Simulation summary

Cs2CuFeBr6 in I4/mmm by r2SCAN+rVV10 -> unit cell volume (20 atoms) 575.6 Å³, volume per atom 28.78 Å³
yttrium cobalt phosphide YCo$_{2}$P$_{2}$ in I4/mmm by r2SCAN+rVV10 -> volume of the unit cell 136.3 Å³, number of formula units Z 2, volume per atom 13.63 Å³